First-principles data

compound; space group; case; functional; remark; result
RhF3; R-3c; electrons; HSE06+SOC; -; "S at carrier concentration 1e+18 cm⁻³ and T = 900 K -859 μV/K; S at carrier concentration 1e+19 cm⁻³ and T = 900 K -661 μV/K; S at carrier concentration 1e+20 cm⁻³ and T = 900 K -462 μV/K; S at carrier concentration 1e+21 cm⁻³ and T = 900 K -265 μV/K"
RbBiSiS4; P21/c; holes; HSE06+SOC; -; "S at carrier concentration 1e+18 cm⁻³ and T = 900 K 775 μV/K; S at carrier concentration 1e+19 cm⁻³ and T = 900 K 577 μV/K; S at carrier concentration 1e+20 cm⁻³ and T = 900 K 378 μV/K; S at carrier concentration 1e+21 cm⁻³ and T = 900 K 182 μV/K"
Sr2MgCrN4; Pmmn; n-type carriers; r²SCAN+SOC; The undoped crystal's own electrons and holes change the coefficient by 10 μV/K or more up to 10¹⁸ per cm³ at 900 K, and the second set's often at heavier doping and lower temperature too. Those values hang on the gap, and on giving electrons and holes the same relaxation time. r2SCAN usually makes a gap too narrow. HSE06 gives these bands a gap of 1.97 eV; "S at carrier concentration 1e+18 cm⁻³ and T = 900 K -647 μV/K; S at carrier concentration 1e+19 cm⁻³ and T = 900 K -499 μV/K; S at carrier concentration 1e+20 cm⁻³ and T = 900 K -302 μV/K; S at carrier concentration 1e+21 cm⁻³ and T = 900 K -114 μV/K"
KBa4Sb3O; I4/mcm; holes; HSE06+SOC; -; "S at carrier concentration 1e+18 cm⁻³ and T = 900 K 734 μV/K; S at carrier concentration 1e+19 cm⁻³ and T = 900 K 550 μV/K; S at carrier concentration 1e+20 cm⁻³ and T = 900 K 351 μV/K; S at carrier concentration 1e+21 cm⁻³ and T = 900 K 144 μV/K"
ilmenite-type TlSbO3; R-3; hole carriers; r²SCAN+SOC; -; "S at carrier concentration 1e+18 cm⁻³ and T = 900 K 647 μV/K; S at carrier concentration 1e+19 cm⁻³ and T = 900 K 450 μV/K; S at carrier concentration 1e+20 cm⁻³ and T = 900 K 262 μV/K; S at carrier concentration 1e+21 cm⁻³ and T = 900 K 128 μV/K"
Ba2MgP2; Ibam; n-type carriers; HSE06+SOC; -; "S at carrier concentration 1e+18 cm⁻³ and T = 900 K -550 μV/K; S at carrier concentration 1e+19 cm⁻³ and T = 900 K -355 μV/K; S at carrier concentration 1e+20 cm⁻³ and T = 900 K -185 μV/K; S at carrier concentration 1e+21 cm⁻³ and T = 900 K -100 μV/K"
CdSnSbP; I212121; n-type carriers; r²SCAN+SOC; The undoped crystal's own electrons and holes change the coefficient by 10 μV/K or more up to 10¹⁸ per cm³ at 600 K and up to 10¹⁹ at 900 K, and the second set's often at heavier doping and lower temperature too. Those values hang on the gap, and on giving electrons and holes the same relaxation time. r2SCAN usually makes a gap too narrow. HSE06 gives these bands a gap of 0.28 eV; "S at carrier concentration 1e+18 cm⁻³ and T = 900 K -82 μV/K; S at carrier concentration 1e+19 cm⁻³ and T = 900 K -138 μV/K; S at carrier concentration 1e+20 cm⁻³ and T = 900 K -131 μV/K"
BaCa2MgSi2O8; P-3; hole carriers; r²SCAN+SOC; The holes are so heavy that they may hop rather than move in bands, which the calculation assumes; "S at carrier concentration 1e+18 cm⁻³ and T = 900 K 872 μV/K; S at carrier concentration 1e+19 cm⁻³ and T = 900 K 674 μV/K; S at carrier concentration 1e+20 cm⁻³ and T = 900 K 475 μV/K; S at carrier concentration 1e+21 cm⁻³ and T = 900 K 277 μV/K"
PtSnO4; I41md; hole carriers; HSE06+SOC; -; "S at carrier concentration 1e+18 cm⁻³ and T = 900 K 826 μV/K; S at carrier concentration 1e+19 cm⁻³ and T = 900 K 628 μV/K; S at carrier concentration 1e+20 cm⁻³ and T = 900 K 430 μV/K; S at carrier concentration 1e+21 cm⁻³ and T = 900 K 232 μV/K"
lithium thiogallate; Pna21; n-type carriers; r²SCAN+SOC; -; "S at carrier concentration 1e+18 cm⁻³ and T = 900 K -708 μV/K; S at carrier concentration 1e+19 cm⁻³ and T = 900 K -511 μV/K; S at carrier concentration 1e+20 cm⁻³ and T = 900 K -324 μV/K; S at carrier concentration 1e+21 cm⁻³ and T = 900 K -163 μV/K"
barium gallate; Cc; hole carriers; HSE06+SOC; The holes are so heavy that they may hop rather than move in bands, which the calculation assumes; "S at carrier concentration 1e+18 cm⁻³ and T = 900 K 851 μV/K; S at carrier concentration 1e+19 cm⁻³ and T = 900 K 653 μV/K; S at carrier concentration 1e+20 cm⁻³ and T = 900 K 454 μV/K; S at carrier concentration 1e+21 cm⁻³ and T = 900 K 257 μV/K"
Zn2SnF6; P-31m; electrons; r²SCAN+SOC; -; "S at carrier concentration 1e+18 cm⁻³ and T = 900 K -567 μV/K; S at carrier concentration 1e+19 cm⁻³ and T = 900 K -370 μV/K; S at carrier concentration 1e+20 cm⁻³ and T = 900 K -185 μV/K; S at carrier concentration 1e+21 cm⁻³ and T = 900 K -86 μV/K"
ordered Bi2Te2.5Se0.5; C2/m; hole carriers; HSE06+SOC; -; "S at carrier concentration 1e+18 cm⁻³ and T = 900 K -44 μV/K; S at carrier concentration 1e+19 cm⁻³ and T = 900 K -43 μV/K; S at carrier concentration 1e+20 cm⁻³ and T = 900 K -37 μV/K; S at carrier concentration 1e+21 cm⁻³ and T = 900 K 24 μV/K"
Bi4SnS7; P-3m1; n-type carriers; HSE06+SOC; -; "S at carrier concentration 1e+18 cm⁻³ and T = 900 K -206 μV/K; S at carrier concentration 1e+19 cm⁻³ and T = 900 K -227 μV/K; S at carrier concentration 1e+20 cm⁻³ and T = 900 K -123 μV/K"
Sr2SnTe3; Immm; hole carriers; r²SCAN+SOC; The undoped crystal's own electrons and holes change the coefficient by 10 μV/K or more up to 10¹⁸ per cm³ at 900 K, and the second set's often at heavier doping and lower temperature too. Those values hang on the gap, and on giving electrons and holes the same relaxation time. r2SCAN usually makes a gap too narrow. HSE06 gives these bands a gap of 1.56 eV; "S at carrier concentration 1e+18 cm⁻³ and T = 900 K 687 μV/K; S at carrier concentration 1e+19 cm⁻³ and T = 900 K 504 μV/K; S at carrier concentration 1e+20 cm⁻³ and T = 900 K 305 μV/K; S at carrier concentration 1e+21 cm⁻³ and T = 900 K 101 μV/K"
RbHoSe2; R-3m; electrons; HSE06 hybrid DFT; -; "S at carrier concentration 1e+18 cm⁻³ and T = 900 K -669 μV/K; S at carrier concentration 1e+19 cm⁻³ and T = 900 K -471 μV/K; S at carrier concentration 1e+20 cm⁻³ and T = 900 K -277 μV/K; S at carrier concentration 1e+21 cm⁻³ and T = 900 K -111 μV/K"